Computed values

With PET-OMat-S (machine-learned potential), we obtain for NiPt2Si3 (R3m, #160) a volume of the conventional unit cell (hexagonal axes) of 281.4 Å³ and a number of atoms in the cell of 18.
With r2SCAN+rVV10, we obtain for Ga3O4F (P-3, #147) a volume of the conventional unit cell of 482.4 Å³ and a number of formula units Z of 6.
Calculations on tetragonal TiBaO3 with PBE yield a volume of the conventional unit cell (Z = 1) of 67.23 Å³.
With PBEsol, we obtain for Al3Ti2Zr3 (C2, #5) a volume of the conventional unit cell of 292.1 Å³, a number of atoms in the cell of 16 and a volume per atom of 18.26 Å³.
Calculations on TiGe2O6 (P42/mnm, #136) with HSE06 yield a volume of the conventional unit cell of 173.3 Å³ and a number of formula units Z of 2.
Calculations on LiAg3Ge2O6 (P21) with r2SCAN yield a volume of the conventional unit cell of 321.9 Å³, a number of atoms in the cell of 24 and a volume per atom of 13.41 Å³.
Calculations on CdNiLa2Sb4 (P-4m2, #115) with r2SCAN yield a volume of the conventional unit cell (8 atoms) of 209.4 Å³.
Calculations on ZnTi5Ge2 (I4/mmm, #139) with r2SCAN yield a volume of the conventional unit cell of 253.7 Å³, a number of formula units Z of 2 and a volume per atom of 15.86 Å³.